Calculated properties

Crystal	Symmetry	System	Method	Remark	Result
HfPdAuZn	F-43m	-	r²SCAN	-	absorption cross section per unit volume of a small sphere in water from 400 to 700 nm 26 μm²/μm³; absorption cross section per unit volume of a small sphere in water from 700 to 1350 nm 4.2 μm²/μm³
Nb2O3	R-3	-	r²SCAN	-	mh (∥ ab) 0.97 m0; hole effective mass along the c axis 1.4 m0
NbBr5	P-1	-	HSEsol	-	calculated minimum vertical gap between the valence and conduction bands 2.64 eV
(001) MoO3-II surface	P2_1/m	outermost layer O, subsurface Mo	r2SCAN+rVV10	-	E_cleav 26.6 meV/Å²; mean of the two principal surface stresses (tension positive) 0.4 N/m
MgAu14In	Amm2	neutral missing In atom (v_In)	r²SCAN	-	change in total supercell magnetisation on introducing a vacancy 0.00 μB
MgCd4Se5	I-4	valence-band holes	r2SCAN + SOC	-	peak relaxation-time-normalized power factor at 300 K 7.5 ×10¹⁰ W/(m K² s); peak relaxation-time-normalized power factor at 600 K 24 ×10¹⁰ W/(m K² s); peak relaxation-time-normalized power factor at 900 K 42 ×10¹⁰ W/(m K² s)
SnB2O3F2	P31m	F-site S (S_F)	r2SCAN+rVV10 with HSE06 band edges	further charges may be stable	zero-phonon line for electron capture in charge state 0 3.62 eV; dFC (electron capture, initial charge state 0) 0.91 eV; ⟨ħω⟩ (e⁻ capture, initial q = 0) 69 meV; lower-bound estimate of the Huang–Rhys parameter S for electron trapping in charge state 0 13.2; classical activation energy for non-radiative electron capture by a centre of charge 0 2.02 eV; PL peak position for radiative electron capture by the 0 charge state 2.71 eV
zinc-blende GaAs	F-43m	Cu on Ga's site next to N on As's site	r²SCAN	-	E(d = 4.7 Å) − E(nearest pair) for q = -2 (lowest found) 0.24 eV